Calculated properties

r²SCAN+rVV10 run on trigonal Rb6O2Se (space group P31m, #157) finished: cv at 298 K = 0.347 J/g·K
r2SCAN run on Ba2MoO3F4 (space group Cc) finished: cv at 298 K = 0.422 J/g·K
r2SCAN run on monoclinic NiFeSe4 (space group P21/c, #14) finished: cv at 298 K = 0.323 J/g·K
r2SCAN run on cubic FrCaH3 (space group Pm-3m, #221) finished: cv at 298 K = 0.303 J/g·K
r²SCAN+U run on CoGeO3 (space group C2/c) finished: cv at 298 K = 0.514 J/g·K
r2SCAN run on beta-lead fluoride finished: cv at 298 K = 0.289 J/g·K
r2SCAN run on trigonal Sc4In2O9 (space group P-3c1, #165) finished: cv at 298 K = 0.524 J/g·K
r²SCAN+rVV10 run on SbSeI (space group Pnma) finished: cv at 298 K = 0.222 J/g·K